molybdenite (moly disulfide) [P63/mmc], Mg substituting for Mo by r²SCAN+rVV10 with HSE06 band edges (remark: further charges may be stable) → (0/-1) CTL above the VBM 0.33 eV, (0/-1) CTL below the CBM 1.14 eV, (-1/-2) CTL above the VBM 0.88 eV, (-1/-2) CTL below the CBM 0.59 eV
ordered Ga0.25Al0.75N [P-43m], N vacancy by DFT-HSE06 → (0/-1) CTL above the VBM 4.37 eV, (0/-1) CTL below the CBM 0.26 eV
cuspidine-type Pr4Ga2O9, N substituting for O, site multiplicity 4, Wyckoff letter e, coordinates 0.07 0.75 0.89 by r²SCAN with HSE06 band edges (remark: 4f levels left out) → (+3/+2) CTL above the VBM 1.28 eV, (+3/+2) CTL below the CBM 3.88 eV, (0/-1) CTL above the VBM 2.10 eV, (0/-1) CTL below the CBM 3.05 eV
2H-molybdenum(IV) telluride, F substituting for Te by DD-RSH-CAM → (+1/0) CTL above the VBM 0.41 eV, (+1/0) CTL below the CBM 0.74 eV
Sr2GaNbO6 [I4/m], F substituting for O, 8h site at (0.22, 0.28, 0) by DFT-HSE06 (remark: further charges may be stable) → (+1/0) CTL above the VBM 4.19 eV, (+1/0) CTL below the CBM 0.76 eV
Al4SnSe7 [Pc], Si substituting for Al, 2a site at (0, 0.06, 0) by r²SCAN+rVV10 with HSE06 band edges (remark: further charges may be stable) → (+1/-1) CTL above the VBM 2.22 eV, (+1/-1) CTL below the CBM 0.99 eV
amorphous Si3N4, interstitial H, mean over sites by DFT-HSE06 (remark: this method failed its lab check in oxides; a learned potential made the glass; the carrier often lies away from the defect) → (+1/0) CTL above the VBM 2.73 eV, (+1/0) CTL below the CBM 1.48 eV, (0/-1) CTL above the VBM 1.97 eV, (0/-1) CTL below the CBM 2.24 eV
BaNbSbO6 [P-31c], O self-interstitial by r²SCAN with HSE06 band edges → (+1/0) CTL above the VBM 0.99 eV, (+1/0) CTL below the CBM 3.22 eV, (0/-2) CTL above the VBM 3.10 eV, (0/-2) CTL below the CBM 1.11 eV